DFT results

sphalerite-type cadmium telluride by bond-order (force field) → unit cell volume (Z = 4) 272.7 Å³
alpha-lithium antimonide by PBE+D3(BJ) → unit cell volume (8 atoms) 148.1 Å³
Cs$_3$YI$_6$ (R-3, #148) by r2SCAN+rVV10 → unit cell volume (hexagonal axes) 1577 Å³, number of formula units Z 3, volume per atom 52.56 Å³
Sr$_2$ZnGe (P2$_1$/m, #11) by DFT (r2SCAN) → unit cell volume 238.2 Å³, number of atoms in the cell 8, volume per atom 29.78 Å³
antiperovskite Ti$_3$AlC by rev-vdW-DF2 → unit cell volume (5 atoms) 72.09 Å³
barium metatantalate (Cmcm, #63) by DFT (r2SCAN) → unit cell volume (72 atoms) 984.2 Å³
strontium arsenide (P-3m1, #164) by DFT (PBE) → unit cell volume 170.6 Å³, number of formula units Z 1
Hf$_3$ZrCN$_3$ (P3m1, #156) by DFT (r2SCAN) → unit cell volume (Z = 1) 95.71 Å³, volume per atom 11.96 Å³
Cs$_2$CdGeO$_4$ (I-4, #82) by DFT (PBEsol) → unit cell volume 307.3 Å³, number of formula units Z 2
Nb$_3$Si$_5$As (C2, #5) by DFT (r2SCAN) → unit cell volume 266.9 Å³, number of atoms in the cell 18
InGaO$_3$ (Cm, #8) by SevenNet-0 (machine-learned potential) → unit cell volume 318.8 Å³, number of atoms in the cell 20
ZrLi (P4/nmm, #129) by PET-OMat-S (machine-learned potential) → unit cell volume (4 atoms) 87.87 Å³